Calculations on Al2 Cd2 Se3 Te2 (No. 164) with MGGAC yield a hole mass (harmonic mean over directions) of 0.773 m_e.
With r2SCAN, we obtain for As2 Ba1 Cd1 O7 (No. 2) an electron density of states mass of 0.41 m_e, an effective density of conduction states at 300 K of 6.7e+18 per cm³, a distance to the next conduction band of 2.14 eV, a hole mass of 2.7 m_e, a hole density of states mass of 6.0 m_e and an effective density of valence states at 300 K of 3.7e+20 per cm³.
With vdW-DF2, we obtain for rhombohedral antimony telluride an elastic constant C33 of 21.0 GPa, an elastic constant C44 of 10.3 GPa and an elastic constant C66 of 20.0 GPa.
With r2SCAN shifted to the HSE06 gap, we obtain for Mg1 Se14 Si2 Y6 (No. 143) a refractive index at 589 nm (across c) of 2.89 and a refractive index at 589 nm (along c) of 2.92.
Calculations on double perovskite Ba<sub>2</sub>ZnMoO<sub>6</sub> with r2SCAN+U yield a net magnetic moment of 0.00 μB/atom.
With r2SCAN, we obtain for CaMgAuIn (Cmc21) a unscreened plasma energy of free electrons of 4.35 eV, a least unscreened plasma energy over polarisations of 3.60 eV, a lowest plasmon of 10.40 eV, a plasmonic quality −ε1/ε2 at 633 nm of 0.05, a sunlight absorbed by an opaque piece of 38 % and a daylight through a 10 nm film of 22 %.
With r2SCAN, we obtain for Al1 Ba1 Ge1 (No. 194) a volume of 28.4 Å³/atom.
Calculations on Ag1 Cr1 P2 Se6 (No. 5) with r2SCAN+rVV10 yield a net magnetic moment of 0.30 μB/atom.